{"formula": "InSiPo", "sg": "R-3m, no. 166", "xc": "r2SCAN+rVV10 shifted to the HSE06 gap", "calculated absorption edge offset above Eg [eV]": 0.92, "direct optical absorption onset E_onset at 10 μm⁻¹ [eV]": 2.14, "absorption coefficient at 589 nm from direct transitions [per μm]": 8.6, "ideal solar conversion efficiency of a 0.5 micron thick PV cell without phonon-assisted absorption [%]": 8.8}